Simulation summary

[DFT (r2SCAN)] hexagonal Co1 Ru2 Sc3 Sn3 in P-62m: electric field gradient Vzz at Sn = 12.8 ×10²¹ V/m², (Vxx − Vyy)/Vzz at the Sn site = 0.16
[r2SCAN+rVV10] orthorhombic Au1 K1 Rb1 Sb1 in Ama2: electric field gradient Vzz at Rb = -1.76 ×10²¹ V/m², (Vxx − Vyy)/Vzz at the Rb site = 0.31, magnitude of CQ(Rb) = 5.68 MHz, highest-frequency Rb NQR line = 2.88 MHz, electric field gradient Vzz at K = -0.59 ×10²¹ V/m², (Vxx − Vyy)/Vzz at the K site = 0.51
[DFT (r2SCAN)] Be2(BO3)F in R-3c: electric field gradient Vzz at F = 11.2 ×10²¹ V/m², (Vxx − Vyy)/Vzz at the F site = 0.00
[r2SCAN+U] orthorhombic Co1 F5 Fe1 in Immm: electric field gradient Vzz at Co = 10.2 ×10²¹ V/m², (Vxx − Vyy)/Vzz at the Co site = 0.31, magnitude of CQ(Co) = 104 MHz, highest-frequency Co NQR line = 22.0 MHz, electric field gradient Vzz at Fe = -1.12 ×10²¹ V/m², (Vxx − Vyy)/Vzz at the Fe site = 0.84
[DFT (r2SCAN)] orthorhombic Ac1 Ag2 B1 S4 in I222: electric field gradient Vzz at Ag = 12.5 ×10²¹ V/m², (Vxx − Vyy)/Vzz at the Ag site = 0.23, electric field gradient Vzz at Ac = -17.4 ×10²¹ V/m², (Vxx − Vyy)/Vzz at the Ac site = 0.07, electric field gradient Vzz at B = 0.23 ×10²¹ V/m², (Vxx − Vyy)/Vzz at the B site = 0.13
[DFT (r2SCAN)] LaY2Al in Immm: electric field gradient Vzz at La = -6.27 ×10²¹ V/m², (Vxx − Vyy)/Vzz at the La site = 0.25, magnitude of CQ(La) = 31.2 MHz, highest-frequency La NQR line = 6.65 MHz, electric field gradient Vzz at Y = 5.12 ×10²¹ V/m², (Vxx − Vyy)/Vzz at the Y site = 0.93
[r2SCAN+rVV10] Ca2Co in Pnma: electric field gradient Vzz at Co = -3.00 ×10²¹ V/m², (Vxx − Vyy)/Vzz at the Co site = 0.44, magnitude of CQ(Co) = 30.5 MHz, highest-frequency Co NQR line = 6.41 MHz
[r2SCAN+rVV10] tetragonal Cd1 Cl5 Cs3 in I4/mcm: electric field gradient Vzz at Cd = -1.91 ×10²¹ V/m², (Vxx − Vyy)/Vzz at the Cd site = 0.00
[DFT (r2SCAN)] monoclinic Ge4 Ni2 Sr3 in C2/m: electric field gradient Vzz at Ni = -1.60 ×10²¹ V/m², (Vxx − Vyy)/Vzz at the Ni site = 0.64, magnitude of CQ(Ni) = 6.26 MHz, highest-frequency Ni NQR line = 3.34 MHz
[DFT (r2SCAN)] tetragonal N1 Sb1 Sc2 in P4/nmm: electric field gradient Vzz at Sb = 1.90 ×10²¹ V/m², (Vxx − Vyy)/Vzz at the Sb site = 0.00, magnitude of CQ(Sb) = 24.9 MHz, highest-frequency Sb NQR line = 7.47 MHz, electric field gradient Vzz at N = -1.00 ×10²¹ V/m², (Vxx − Vyy)/Vzz at the N site = 0.00
[DFT (r2SCAN)] ScFe3B4 in Cmcm: electric field gradient Vzz at Sc = 3.49 ×10²¹ V/m², (Vxx − Vyy)/Vzz at the Sc site = 0.19, magnitude of CQ(Sc) = 18.6 MHz, highest-frequency Sc NQR line = 3.96 MHz
[DFT (r2SCAN)] trigonal B2 Cs2 O7 Sb2 in P-3m1: electric field gradient Vzz at Cs = 7.42 ×10²¹ V/m², (Vxx − Vyy)/Vzz at the Cs site = 0.00, magnitude of CQ(Cs) = 0.616 MHz, highest-frequency Cs NQR line = 0.132 MHz, electric field gradient Vzz at Sb = -31.1 ×10²¹ V/m², (Vxx − Vyy)/Vzz at the Sb site = 0.00
[r2SCAN+rVV10] cubic Ag1 Br6 Fr2 La1 in Fm-3m: electric field gradient Vzz at Fr = 0.00 ×10²¹ V/m², electric field gradient Vzz at Ag = 0.00 ×10²¹ V/m², electric field gradient Vzz at La = 0.00 ×10²¹ V/m², electric field gradient Vzz at Br = 9.59 ×10²¹ V/m², (Vxx − Vyy)/Vzz at the Br site = 0.00, magnitude of CQ(Br) = 71.5 MHz
[DFT (r2SCAN)] Rb2HfO3 in Cmcm: electric field gradient Vzz at Rb = -3.22 ×10²¹ V/m², (Vxx − Vyy)/Vzz at the Rb site = 0.77, magnitude of CQ(Rb) = 10.4 MHz, highest-frequency Rb NQR line = 5.69 MHz, electric field gradient Vzz at Hf = 13.5 ×10²¹ V/m², (Vxx − Vyy)/Vzz at the Hf site = 0.95